crystal, symmetry, case, theory, lattice thermal conductivity in its best direction at 300 K by the Boltzmann equation in HSE06 [W/(m K)], mean lattice thermal conductivity with one isotope of each element at 300 K by the Boltzmann equation in HSE06 [W/(m K)], share of the heat-carrying phonons' scattering that is by four-phonon collisions at 300 K by the Boltzmann equation in HSE06 [%], free path beyond which half of the heat is carried at 300 K by the Boltzmann equation in HSE06 [nm], lattice thermal conductivity along a at 300 K by the Boltzmann equation in HSE06 [W/(m K)], lattice thermal conductivity along b at 300 K by the Boltzmann equation in HSE06 [W/(m K)]
Mg2CdZnSe4, I-42m, temperature: 300, HSE06, 8.53, 8.28, 15.2, 120.4, 8.53, 8.53